Calculated properties

La4HfTi3O14 (R-3m) by DFT (PBEsol) => volume of the unit cell (hexagonal axes, 66 atoms) 855.5 Å³, volume per atom 12.96 Å³
SrBa2Cl6 (No. 71) by r2SCAN meta-GGA => unit cell volume (Z = 2) 566.4 Å³
Ti3MoN2 (Imm2) by DFT (PBEsol) => unit cell volume 146.5 Å³, number of atoms in the cell 12, volume per atom 12.21 Å³
K2Ge2PSb (No. 156) by PET-MAD-S 1.6 (machine-learned potential) => conventional cell volume 171.4 Å³, number of formula units Z 1, volume per atom 28.57 Å³
SnS (tin monosulfide) (No. 109) by MS1 => cell volume (8 atoms) 204.6 Å³
CeNiC2 (Amm2) by revTPSS => cell volume (Z = 2) 102.1 Å³
Bi2GaZr2Hf4 (No. 38) by SCAN+rVV10 => unit-cell volume (18 atoms) 389.0 Å³, volume per atom 21.61 Å³
SnCdLi2 (No. 225) by r2SCAN meta-GGA => cell volume 297.6 Å³, number of formula units Z 4, volume per atom 18.60 Å³
Y2AsO2 (I4/mmm) by SevenNet-l3i5 (machine-learned potential) => cell volume (10 atoms) 187.0 Å³
Mn2CaO4 (No. 70) by r²SCAN+U => cell volume (Z = 8) 661.4 Å³
AuIn2Sn2 (C2/m) by DFT (PBE) => cell volume V (10 atoms) 256.8 Å³
AlGa2Sb3 (No. 20) by SevenNet-0+D3(BJ) (machine-learned potential) => unit cell volume (Z = 4) 695.2 Å³